Calculated properties

Calculations on Os on AlAs(001) with r2SCAN yield an interfacial energy per unit area (γ<sub>int</sub>) of 1.94 J/m^2.

Calculations on MgIr<sub>2</sub>/Si(100) with r2SCAN yield an interfacial energy per unit area (γ<sub>int</sub>) of -0.30 J/m^2.

Calculations on VPd2 on AlGaN2(0001) with r2SCAN yield an interfacial energy per unit area (γ<sub>int</sub>) of 1.51 J/m^2.

Calculations on MgAu/β-Ga<sub>2</sub>O<sub>3</sub>(001) with r2SCAN yield an interfacial energy per unit area (γ<sub>int</sub>) of -1.67 J/m^2.

Calculations on WSi2 on In2AsP(110) with r2SCAN yield an interfacial energy per unit area (γ<sub>int</sub>) of 1.96 J/m^2.

Calculations on Ta on InGaP2(001) with r2SCAN yield an interfacial energy per unit area (γ<sub>int</sub>) of 0.07 J/m^2.

Calculations on Sc on Ge(110) with r2SCAN yield an interfacial energy per unit area (γ<sub>int</sub>) of -3.04 J/m^2.

With r2SCAN, we obtain for MoNi<sub>4</sub>/GaAs(110) an interfacial energy per unit area (γ<sub>int</sub>) of 0.92 J/m^2.

With r2SCAN, we obtain for LaH<sub>2</sub>/GaN(000-1) an interfacial energy per unit area (γ<sub>int</sub>) of 0.42 J/m^2.

With r2SCAN, we obtain for Cu/InP(100) an interfacial energy per unit area (γ<sub>int</sub>) of 0.92 J/m^2.

Calculations on Zn/AlP(001) with r2SCAN yield an interfacial energy per unit area (γ<sub>int</sub>) of 0.603 J/m^2.

With r2SCAN, we obtain for ScAu on diamond(110) an interfacial energy per unit area (γ<sub>int</sub>) of 3.14 J/m^2.

With r2SCAN, we obtain for NiP<sub>3</sub>/GaN(0001) an interfacial energy per unit area (γ<sub>int</sub>) of 1.91 J/m^2.

With r2SCAN, we obtain for RhSn/Si(110) an interfacial energy per unit area (γ<sub>int</sub>) of 0.18 J/m^2.

With r2SCAN, we obtain for YRh<sub>5</sub>/Ge(110) an interfacial energy per unit area (γ<sub>int</sub>) of -1.35 J/m^2.

With r2SCAN, we obtain for Y<sub>3</sub>Ge<sub>5</sub>/SiGe(100) an interfacial energy per unit area (γ<sub>int</sub>) of 0.619 J/m^2.